Calculated properties

CdSe [Fm-3m], (001) biaxial strain, ε = -1%; DFT (r2SCAN); lowest zone-center optical phonon frequency (negative if imaginary) 75.26 cm-1
Sn4AgCo2 (10-11) surface [R-3m], 10.7 Å thick layer; HISS; workfunction 4.54 eV
K2CdSiS3Te [Cm]; hybrid DFT (HSE06); lowest zone-center optical phonon frequency (negative if imaginary) 45.75 cm-1
C16H12Ag2N8 [P-1], CB electrons; r²SCAN + spin-orbit coupling (remark: The electrons are so heavy that they may hop rather than move in bands, which the calculation assumes); maximum power factor per unit relaxation time (PF/τ) at 300 K 2.6 ×10¹⁰ W/(m K² s); maximum power factor per unit relaxation time (PF/τ) at 600 K 1.8 ×10¹⁰ W/(m K² s); maximum power factor per unit relaxation time (PF/τ) at 900 K 1.2 ×10¹⁰ W/(m K² s)